{"compound": "orthorhombic Y4Mg2C", "space_group": "Cmmm", "system": "(110) surface, top layer half a layer of Y, then Mg", "method": "r2SCAN", "isotropic part of the surface stress tensor (positive for tension) [N/m]": 0.6}
{"compound": "trigonal InRu2O6", "space_group": "P-3m1", "system": "(0001) surface, top layer In, then 3 O", "method": "r2SCAN", "isotropic part of the surface stress tensor (positive for tension) [N/m]": 0.0}